Formula & Symmetry & Theory & Square-wire resistivity ρ (w = 8 nm, T = 300 K, SOC included) [μΩ cm] \\
\hline
Pt$_{2}$In$_{3}$ & P-3m1 & PBEsol & 25.0 \\